## tetragonal KN3, electron carriers
HSE06 with spin–orbit coupling results
Seebeck coefficient at 900 K (doping 1e+18 per cm³): -697 μV/K
Seebeck coefficient at 900 K (doping 1e+19 per cm³): -499 μV/K
Seebeck coefficient at 900 K (doping 1e+20 per cm³): -307 μV/K
Seebeck coefficient at 900 K (doping 1e+21 per cm³): -153 μV/K

## Mg6Ge2Si (Immm), electrons
HSE06 with spin–orbit coupling results
Seebeck coefficient at 900 K (doping 1e+18 per cm³): -84 μV/K
Seebeck coefficient at 900 K (doping 1e+19 per cm³): -275 μV/K
Seebeck coefficient at 900 K (doping 1e+20 per cm³): -213 μV/K
Seebeck coefficient at 900 K (doping 1e+21 per cm³): -95 μV/K